First-principles data

When a selenium substitutional on chlorine in CdC4N2H4Cl2 (space group C2/m, #12) (in equilibrium with the phases into which the crystal would decompose) is calculated with r2SCAN+rVV10 with HSE06 band edges, the formation energy with the Fermi level at midgap is 1.86 eV.

We ran PET-MAD-S 1.6 (machine-learned potential) on BiS4Tl3 (space group I4/mmm, #139) and found that its G_Hill is 17.34 GPa, its E_Hill is 46.42 GPa, its elastic constant C11 is 89.61 GPa, its elastic constant C12 is 47.01 GPa, its elastic constant C13 is 25.43 GPa and its elastic constant C33 is 67.06 GPa.

When GeIr3La2 (space group R-3m, #166) is calculated with r²SCAN, the absorptive part of the interband relative permittivity at 3 eV is 15 and the absorptive part of the interband relative permittivity at 5 eV is 9.7.

When BrCuO2Sr2 (space group R-3m, #166) (at 600 K) is calculated with r²SCAN, the median heat-carrier MFP is 9.1 nm, the median heat-carrier speed is 2.0 km/s and the median lifetime of the phonons responsible for heat conduction is 4.3 ps.

We ran r²SCAN on the Co3NiPd2(1 1 1) surface (space group Pm, #6) and found that its E_surf is 1.98 J m-2.

When a two-dimensional structure of Bi2Cu2O2SSe (space group P4mm, #99) (1 layer) is calculated with r2SCAN+D3(BJ), the cleavage energy is 2.11 J m-2.

We ran HSE06 on a hydrogen interstitial defect in AlCuGeS4 (space group I-4, #82) and found that its charge-state transition level (+/-) referenced to the VBM is 1.97 eV and its charge-state transition level (+/-) under the CBM is 1.00 eV.

When RhRuSiZn (space group F-43m, #216) is calculated with r²SCAN, the 400–700 nm absorption cross section per volume of a sphere in water in the small-particle limit is 16 μm²/μm³ and the 700–1350 nm absorption cross section per volume of a sphere in water in the small-particle limit is 9.7 μm²/μm³.

When N3PaZr (space group C2/m, #12) is calculated with r²SCAN, the energy above the ground-state hull is 34 meV atom⁻¹, the atomization energy per atom is 7.12 eV atom⁻¹, the density is 9.20 g/cm³ and the formation energy per atom including spin-orbit coupling is -1.850 eV atom⁻¹.

When a hydrogen interstitial defect in PtS (space group P42/m, #84) (in the growth that favours it most) is calculated with r2SCAN with HSE06 band edges, the E_form at the VBM (q = +1) is 0.05 eV and the E_form at the VBM (q = 0) is 1.27 eV.

When Nb3Se8W (space group Cm, #8) is calculated with r2SCAN+rVV10, the ⟨V_Bader⟩(Nb) is 13.6 Å3, the ⟨V_Bader⟩(W) is 15.1 Å3 and the ⟨V_Bader⟩(Se) is 25.8 Å3.

When F-43m BeTe(100) on F-43m GaAs(100), fit 2 is calculated with HSE06 (remark: this method missed its lab check), the barrier height for electrons going from GaAs to BeTe is 1.18 eV.

We ran r²SCAN on CaF8In2 (space group C2/m, #12) and found that its electron m* at 16° relative to the c axis is 0.57 m_e and its effective electron mass m*e (⊥ to that direction) is 0.63 m_e.

When CaPd4Sn2Zn (space group R-3m, #166) is calculated with r²SCAN, the optical dielectric constant (real part, 633 nm) is -6.4 and the Im(ε) at 633 nm is 8.1.

When Ca2CsKSb2 (space group P4mm, #99) is calculated with r2SCAN+rVV10, the valence-band hole effective mass within the ab plane is 3.3 m_e and the m*h,∥c is 3.4 m_e.

When C30H18N10PtS6 (space group P-1) is calculated with r2SCAN+rVV10, the energy above the ground-state hull is 255 meV atom⁻¹, the atomization energy per atom is 5.24 eV atom⁻¹, the density is 1.98 g/cm³ and the formation energy per atom including spin-orbit coupling is 0.081 eV atom⁻¹.

We ran r²SCAN on La7Pd3 (space group P63mc) and found that its ⟨V_Bader⟩(La) is 30.4 Å3 and its ⟨V_Bader⟩(Pd) is 31.8 Å3.

When As3B2In2P (space group Cm, #8) (-1.5% biaxial strain in the (010) plane) is calculated with GAM, the energy relative to the unstrained structure is 5.061 meV atom⁻¹ and the average in-plane stress (tensile positive) is -2.594 GPa.

When Mn2Al3 (space group P4132) (at 600 K) is calculated with r²SCAN, the upper cut-off frequency enclosing 50% of the integrated spectral thermal conductivity κ(ω) is 81 cm⁻¹ and the upper cut-off frequency enclosing 90% of the integrated spectral thermal conductivity κ(ω) is 195 cm⁻¹.

When PbPaNS2 (space group P4/nmm) is calculated with r2SCAN+rVV10, the energy above the ground-state hull is 70 meV atom⁻¹, the atomization energy per atom is 5.68 eV atom⁻¹, the density is 8.65 g/cm³ and the formation energy per atom including spin-orbit coupling is -1.471 eV atom⁻¹.

We ran r²SCAN on GaAlN2 (space group I-42d) and found that its valence-band hole effective mass within the ab plane is 1.2 m_e and its m*h,∥c is 1.2 m_e.

When GdP2Se6Tl (space group P21, #4) is calculated with r2SCAN+rVV10, the m(Gd) is 7.02 μB.

When AlBiPd6 (space group P4/mmm, #123) is calculated with r²SCAN, the bulk modulus B0 is 160 GPa.

When Mg6O8Pd (space group Fm-3m, #225) is calculated with r²SCAN (remark: without LO-TO splitting), the ω_max(Γ) is 598 cm⁻¹.

When CuHgO5Pu (space group C2/c, #15) is calculated with r²SCAN, the ΔHf is -1.53 eV atom⁻¹.

When NaYMgWO6 (space group P21) is calculated with r²SCAN, the modulus of rigidity is 77.6 GPa, the Young's modulus is 197 GPa, the Poisson ratio is 0.27, the density is 6.05 g/cm³, the incompressibility K is 141 GPa and the universal elastic anisotropy (AU) is 0.02.

We ran WC on a neutral Au vacancy in Y3Au2Ag (space group P4/mmm) (24-atom cell, from the pure elements) (remark: doubtful: it includes the strain energy of another functional's geometry) and found that its defect formation energy is 2.54 eV.

We ran PET-OMat-S (machine-learned potential) on ordered RhCd0.5Hg1.5 (space group Cmmm, #65) (+3% uniaxial strain along [010]) and found that its lowest Γ-point phonon frequency excluding acoustic modes (imaginary reported as negative) is 47.81 cm⁻¹.

We ran HSE06 on Hf on Al's site next to a vacancy of Al in θ-Al2O3 (space group C2/m) (remark: v_Al(-3) may not be converged) and found that its E_bind (positive if bound) for Hf_{Al}^• + Va_{Al}′′′ → (Hf_{Al}–Va_{Al})′′ is 1.65 eV.

When NbRh5Y2Zn2 (space group P4/mbm, #127) is calculated with r²SCAN, the L* is 78, the CIE 1976 a* coordinate is 1, the b* is 8 and the CIELAB chroma C* is 8.

When a-Al0.81Ta0.07Hf0.06La0.06O1.6 is calculated with r2SCAN+rVV10 (remark: a learned potential made the glass), the vibrational specific heat (harmonic, T = 500 K) is 0.691 J/(g K) and the vibrational specific heat (harmonic, T = 600 K) is 0.725 J/(g K).

We ran r2SCAN+rVV10 with HSE06 band edges on hexagonal CdSe (10-10) with a KCl (100) overlayer and found that its barrier height for holes going from KCl to CdSe is -2.07 eV and its barrier height for electrons going from CdSe to KCl is 3.07 eV.